DFT results

* Ag3Ge5P6 in I-43m, carriers: holes: hybrid DFT (HSE06) hole mass in HSE06, in the lightest direction 0.66 mₑ, hole mass in HSE06, in the heaviest direction 0.66 mₑ, assured density-of-states mass of the holes in HSE06 5.22 mₑ, complexity factor of the holes in HSE06 22.3, assured complexity factor of the holes in HSE06 22.3, least vertical distance from the holes' band to the next, near its edge, in HSE06 0.85 eV